formula & symmetry & method & energy below which phonons contribute half of the electrical resistivity at 77 K [meV] \\
\hline
HfScB4 & P6/mmm & r2SCAN & 21 \\